First-principles data

Task: estimate the r2SCAN meta-GGA result for Cu3Zn2 (C2/m).
Answer: avg. Bader charge (Cu) -0.12 e and avg. Bader charge (Zn) 0.18 e

Q: What does r2SCAN shifted to the HSE06 gap + spin-orbit coupling give for Bi2SbS4I (C2/m)?
A: The refractive index n along [010] at λ = 589 nm is 3.86, the n (λ = 589 nm, E at 3° to c) is 4.19 and the index of refraction at 589 nm approximately perpendicular to the bc-plane is 4.57.